Q: What does rev-vdW-DF2 give for TaScSe₂Te₂ [P6̄m2]?
A: The volume of the unit cell is 158.2 Å³ and the number of formula units Z is 1.